Calculated properties

## orthorhombic Sr₂Fe₃O₃Se₂ (Pbam), calculated at 600 K
DFT-r2SCAN results
median speed of heat-carrying phonons along the lowest-κ direction: 1.9 km/s
median lifetime of heat-carrying phonons along the direction of lowest thermal conductivity: 2.5 ps

## triclinic Au₃ScO₆ (P1̄), calculated at 300 K
DFT-r2SCAN results
median speed of heat-carrying phonons along the lowest-κ direction: 1.4 km/s
median lifetime of heat-carrying phonons along the direction of lowest thermal conductivity: 15 ps

## CsHoZnTe3 (Cmcm), at 300 K
r2SCAN+rVV10 results
median speed of heat-carrying phonons along the lowest-κ direction: 0.71 km/s
median lifetime of heat-carrying phonons along the direction of lowest thermal conductivity: 15 ps

## orthorhombic RbPdAlF₆ (Pnma), calculated at 300 K
DFT-r2SCAN results
median speed of heat-carrying phonons along the lowest-κ direction: 1.1 km/s
median lifetime of heat-carrying phonons along the direction of lowest thermal conductivity: 0.77 ps

## monoclinic AgAuP₃ (C2/m), calculated at 300 K
DFT-r2SCAN results
median speed of heat-carrying phonons along the lowest-κ direction: 1.4 km/s
median lifetime of heat-carrying phonons along the direction of lowest thermal conductivity: 5.2 ps

## B19 MoRh, calculated at 300 K
DFT-r2SCAN results
median speed of heat-carrying phonons along the lowest-κ direction: 1.6 km/s
median lifetime of heat-carrying phonons along the direction of lowest thermal conductivity: 13 ps

## tetragonal MnFeS₂ (P4̄m2), calculated at 300 K
r2SCAN+rVV10 results
median speed of heat-carrying phonons along the lowest-κ direction: 1.1 km/s
median lifetime of heat-carrying phonons along the direction of lowest thermal conductivity: 25 ps

## FrAuSiS3 (C2/m), at 300 K
r2SCAN+rVV10 results
median phonon group velocity (heat-carrying modes, κ_max direction): 0.93 km/s
median relaxation time of heat-carrying phonons along the highest-κ direction: 5.9 ps

## monoclinic PdSeO₃ (P2₁/m), calculated at 600 K
r2SCAN+rVV10 results
median phonon group velocity (heat-carrying modes, κ_max direction): 1.8 km/s
median relaxation time of heat-carrying phonons along the highest-κ direction: 7.5 ps

## tetragonal AgIn₃As₂S₂ (P4̄m2), calculated at 300 K
r2SCAN+rVV10 results
median phonon group velocity (heat-carrying modes, κ_max direction): 1.3 km/s
median relaxation time of heat-carrying phonons along the highest-κ direction: 8.1 ps

## monoclinic GeOSe (P2₁/c), calculated at 300 K
r2SCAN+rVV10 results
median phonon group velocity (heat-carrying modes, κ_max direction): 1.9 km/s

## SrSb2O4 (C2/m), at 300 K
r2SCAN+rVV10 results
median phonon group velocity (heat-carrying modes, κ_max direction): 2.4 km/s
median relaxation time of heat-carrying phonons along the highest-κ direction: 7.0 ps